Q: What does HISS give for Co5In2Ni (R3m) (under biaxial strain of -1% in the (10-10) plane) (remark: doubtful: the cells may be in different spin or electronic states, so their differences needn't come from the stated change)?
A: The net magnetic moment μ is 1.37 μ_B/atom.

Task: estimate the r2SCAN+U result for Th3PuO8 (R-3m).
Answer: net magnetic moment μ 0.33 μ_B/atom

Task: estimate the rev-vdW-DF2 result for CdI2-type GeI2 (P-3m1).
Answer: net magnetic moment μ 0.00 μ_B/atom

Task: estimate the WC result for BaVCoP2 (I-4m2).
Answer: net magnetic moment μ 0.12 μ_B/atom

Task: estimate the r2SCAN meta-GGA result for Ta6AlBi (F4_132).
Answer: net magnetic moment μ 0.00 μ_B/atom

Q: What does r2SCAN meta-GGA give for MnPdP (P-62m) (remark: not the ground state)?
A: The net magnetic moment μ is 1.32 μ_B/atom.

Task: estimate the r2SCAN meta-GGA result for CoNi2 (C2/m) (-3% strain along the [010] axis, no transverse cell relaxation).
Answer: net magnetic moment μ 1.05 μ_B/atom

Q: What does r2SCAN+rVV10 give for K2CrP2S7 (C2/m)?
A: The net magnetic moment μ is 0.00 μ_B/atom.

Q: What does revTPSS give for Mg4In2N (I4_1/amd)?
A: The net magnetic moment μ is 0.00 μ_B/atom.

Task: estimate the mBJ result for TlNiAlF6 (P312) (under biaxial strain of +1.2% in the (0001) plane).
Answer: net magnetic moment μ 0.22 μ_B/atom

Task: estimate the r2SCAN meta-GGA result for wurtzite BeSe (P6_3mc).
Answer: net magnetic moment μ 0.00 μ_B/atom

Q: What does r2SCAN meta-GGA give for Cu3Se2Cl2 (P2/m)?
A: The net magnetic moment μ is 0.05 μ_B/atom.

Q: What does r2SCAN meta-GGA give for NaBC (P6_3/mmc)?
A: The net magnetic moment μ is 0.00 μ_B/atom.

Q: What does r2SCAN meta-GGA give for RaAg2Au4 (Pmn2_1)?
A: The net magnetic moment μ is 0.00 μ_B/atom.

Q: What does r2SCAN+rVV10 give for Sr2Pt2Cd (Immm)?
A: The net magnetic moment μ is 0.00 μ_B/atom.

Task: estimate the r2SCAN meta-GGA result for YAlGeO5 (Pbam).
Answer: net magnetic moment μ 0.00 μ_B/atom

Q: What does r2SCAN+U give for RbCuGaF6 (C2)?
A: The net magnetic moment μ is 0.11 μ_B/atom.

Q: What does r2SCAN meta-GGA give for Ni3Ir3B5 (Cmcm)?
A: The net magnetic moment μ is 0.00 μ_B/atom.

Q: What does r2SCAN+rVV10 give for LaBiCdO2F4 (I4mm)?
A: The net magnetic moment μ is 0.00 μ_B/atom.

Task: estimate the r2SCAN meta-GGA result for CuAl2-type Cr2B.
Answer: net magnetic moment μ 0.00 μ_B/atom

Q: What does DFT (PBEsol) give for MnScSb2 (P-3m1)?
A: The net magnetic moment μ is 0.69 μ_B/atom.

Task: estimate the DFT (PBEsol) result for Mo3Rh2Co (P-6m2).
Answer: net magnetic moment μ 0.06 μ_B/atom

Q: What does r2SCAN+U give for AcNpTiO6 (P312)?
A: The net magnetic moment μ is 0.22 μ_B/atom.

Task: estimate the r2SCAN+U result for CsTlW2O8 (P-3).
Answer: net magnetic moment μ 0.00 μ_B/atom